DFT results

Calculations on K2CuNbS4 in Fddd with r2SCAN+rVV10 yield a unit cell volume of 1638 Å³, a number of formula units Z of 8 and a volume per atom of 25.60 Å³.

With vdW-DF-cx, we obtain for orthorhombic Mg3Au2Cu in Cmmm, #65 a unit cell volume (Z = 2) of 204.7 Å³.

With PET-OMat-S (machine-learned potential), we obtain for hexagonal Eu6ZnIn in P-6m2, #187 a unit cell volume of 269.4 Å³ and a number of atoms in the cell of 8.

Calculations on Ga3Al2Sb5 in Imm2 with GGA-PBE yield a unit cell volume (20 atoms) of 602.2 Å³ and a volume per atom of 30.11 Å³.